DFT results

Task: estimate the r²SCAN+U result for GdCrTeO6 (space group P-31c).
Answer: energy of formation -2.38 eV/atom

Task: estimate the r2SCAN meta-GGA result for Zr6As2S (space group C2/m).
Answer: states at the Fermi level 0.71 per eV per atom